Computed values

When a (110)-oriented Ti₂TaO₆ surface in No. 102 (terminated by 3 O over Ti₄Ta₂O₆, from the bulk band edges) is calculated with r²SCAN+U, the conduction band minimum below the vacuum level is 4.4 eV.

When ordered W₀.₅Mo₀.₅TeSe in No. 156 (for T = 600 K) is calculated with r²SCAN+rVV10, the median group speed of heat-carrying modes in the direction of poorest heat conduction is 1.3 km s⁻¹ and the median τ of heat-carrying phonons along the direction of lowest κ is 88 ps.